tetragonal Si3Ge(110) [diamond structure (100)] covered by pyrochlore La2Sn2O7(100) | r²SCAN+rVV10 with HSE06 band edges | valence offset (film less substrate): -3.27 eV | conduction offset (film less substrate): 0.349 eV
I41/amd ThSiO4(100) on F-43m CdTe(110) | r²SCAN+rVV10 with HSE06 band edges | valence offset (film less substrate): -3.14 eV | conduction offset (film less substrate): 2.37 eV
Fm-3m MgS(100) on Pnma Ca2GeO4(100) | r²SCAN+rVV10 with HSE06 band edges | valence offset (film less substrate): 1.79 eV | conduction offset (film less substrate): 0.168 eV
orthorhombic Sr2Ta2O7(010) covered by ilmenite-type CaSnO3(01-12), coincidence cell 2 | r²SCAN+rVV10 with HSE06 band edges | valence offset (film less substrate): 0.0109 eV | conduction offset (film less substrate): 0.457 eV
rhombohedral LaAlO3(11-20) covered by rhombohedral LiTaO3(11-20) | r²SCAN+rVV10 with HSE06 band edges | valence offset (film less substrate): -0.44 eV | conduction offset (film less substrate): -0.44 eV
γ-Ca2GeO4(100) covered by trigonal MgBr2(0001) | r²SCAN+rVV10 with HSE06 band edges | valence offset (film less substrate): -2.16 eV | conduction offset (film less substrate): -2.15 eV
Ia-3 La2O3(110) on P-4m2 CdZnTe2(100) [zincblende (110)] | r²SCAN+rVV10 with HSE06 band edges | valence offset (film less substrate): -1.32 eV | conduction offset (film less substrate): 2.06 eV
rhombohedral Al2O3(01-12) covered by Nowotny–Juza LiZnN(110) | r²SCAN+rVV10 with HSE06 band edges | valence offset (film less substrate): 2.79 eV | conduction offset (film less substrate): -3.51 eV
hexagonal WS2(0001) covered by 6H SiC(0001)B | r²SCAN+rVV10 with HSE06 band edges | valence offset (film less substrate): -0.28 eV | conduction offset (film less substrate): 1.13 eV
t-ZrO2(001) covered by tetragonal InGaP2(001) [zincblende (100)] | r²SCAN+rVV10 with HSE06 band edges | valence offset (film less substrate): 4.05 eV | conduction offset (film less substrate): 0.14 eV
cubic TiPtSn(110) covered by orthorhombic RuSb2(110) | r²SCAN+rVV10 with HSE06 band edges | valence offset (film less substrate): -0.12 eV | conduction offset (film less substrate): -0.80 eV
tetragonal AlGaAs2(100) [zincblende (110)] covered by cubic Ge(110), coincidence cell 3 | r²SCAN+rVV10 (remark: this method missed its lab check) | valence offset (film less substrate): 0.87 eV | conduction offset (film less substrate): -0.14 eV
orthorhombic Si2N2O(010) covered by hexagonal BN(0001) | r²SCAN+rVV10 with HSE06 band edges | valence offset (film less substrate): 0.803 eV | conduction offset (film less substrate): -0.331 eV
t-ZrO2(100) covered by trigonal SiO2(10-10) | r²SCAN+rVV10 with HSE06 band edges | valence offset (film less substrate): 0.33 eV | conduction offset (film less substrate): 2.50 eV
cubic Li2S(111) covered by trigonal MgI2(0001) | r²SCAN+rVV10 with HSE06 band edges | valence offset (film less substrate): -1.59 eV | conduction offset (film less substrate): -1.78 eV
pyrochlore-type La2Zr2O7(110) covered by orthorhombic YF3(010) | r²SCAN+rVV10 with HSE06 band edges | valence offset (film less substrate): -3.22 eV | conduction offset (film less substrate): 1.55 eV
F-43m GaSb(110) on P-4m2 CdZnTe2(100) [zincblende (110)], fit 3 | r²SCAN+rVV10 with HSE06 band edges (remark: this method missed its lab check) | valence offset (film less substrate): 0.74 eV | conduction offset (film less substrate): -0.17 eV
cubic BeSe(110) covered by tetragonal GeO2(100) | r²SCAN+rVV10 with HSE06 band edges | valence offset (film less substrate): -2.96 eV | conduction offset (film less substrate): -2.55 eV
cubic BaSnO3(110) covered by orthorhombic BaZnOS(010), coincidence cell 4 | r²SCAN+rVV10 with HSE06 band edges | valence offset (film less substrate): 1.05 eV | conduction offset (film less substrate): 1.84 eV
tetragonal InGaP2(001) [zincblende (100)] covered by orthorhombic Cs2Se3(010) | r²SCAN+rVV10 with HSE06 band edges | valence offset (film less substrate): -1.24 eV | conduction offset (film less substrate): -1.38 eV
cubic YNiBi(110) covered by monoclinic B4C(010) | r²SCAN+rVV10 with HSE06 band edges | valence offset (film less substrate): -1.54 eV | conduction offset (film less substrate): 2.02 eV
tetragonal Sr3SiO5(110) covered by orthorhombic Ca2SiO4(010) | r²SCAN+rVV10 with HSE06 band edges | valence offset (film less substrate): -1.17 eV | conduction offset (film less substrate): -0.85 eV
cubic Ca3BiN(110) covered by cubic Si(110) | r²SCAN+rVV10 with HSE06 band edges | valence offset (film less substrate): -0.97 eV | conduction offset (film less substrate): -0.56 eV
cubic Na2Se(110) covered by cubic Sc2O3(110) | r²SCAN+rVV10 with HSE06 band edges | valence offset (film less substrate): -1.70 eV | conduction offset (film less substrate): 1.04 eV
cubic CuI(100) covered by cubic SrTiO3(100) | r²SCAN+rVV10 with HSE06 band edges | valence offset (film less substrate): -1.50 eV | conduction offset (film less substrate): -0.724 eV
trigonal MgAl2C2(0001) covered by trigonal ZrSe2(0001) | r²SCAN+rVV10 with HSE06 band edges | valence offset (film less substrate): -0.494 eV | conduction offset (film less substrate): -2.17 eV
I4/mmm Ca4Bi2O(001) on P42/mnm SnO2(100) | r²SCAN+rVV10 with HSE06 band edges | valence offset (film less substrate): 3.39 eV | conduction offset (film less substrate): 1.46 eV
F-43m CuI(110) on I-42d ZnSnAs2(110) | r²SCAN+rVV10 (remark: not checked against measurements) | valence offset (film less substrate): 0.16 eV | conduction offset (film less substrate): 1.42 eV
tetragonal CuGaSe2(110) covered by tetragonal AgInS2(110) | r²SCAN+rVV10 with HSE06 band edges (remark: not checked against measurements) | valence offset (film less substrate): -0.62 eV | conduction offset (film less substrate): -0.53 eV
Pm-3m BaZrO3(110) on F-43m GaSb(110) | r²SCAN+rVV10 with HSE06 band edges | valence offset (film less substrate): -4.21 eV | conduction offset (film less substrate): -0.144 eV
P-AuBr(001) covered by cubic CdTe(100) | r²SCAN+rVV10 with HSE06 band edges | valence offset (film less substrate): 0.67 eV | conduction offset (film less substrate): -0.54 eV
F-43m ZnSe(110) on Cmcm BaCu4S3(011) | r²SCAN+rVV10 with HSE06 band edges | valence offset (film less substrate): -1.09 eV | conduction offset (film less substrate): 0.384 eV